Simulation summary

N8Sc4TaZr3 (R-3m) / r²SCAN / V/N: 11 A^3/atom
CuSbSeTe (Pnma), temperature: 600, bands: hse06, carriers: electrons, doping: 19 / perturbation theory (r2SCAN) / ε∞ used in AMSET: 16.1
CrCo4Al5 (P4/mmm) / r²SCAN / stiffness matrix element C11: 306 GPa / stiffness matrix element C12: 72.2 GPa / stiffness matrix element C13: 107 GPa / stiffness matrix element C33: 187 GPa / stiffness matrix element C44: 147 GPa / stiffness matrix element C66: 130 GPa
C5H4N4O (C2/c) / r2SCAN+rVV10 / minimum hydrogen–oxygen bond distance d_min: 1.05 Å / minimum carbon–hydrogen bond distance d_min: 1.08 Å / shortest N–N distance: 1.31 Å / minimum carbon–nitrogen bond distance d_min: 1.33 Å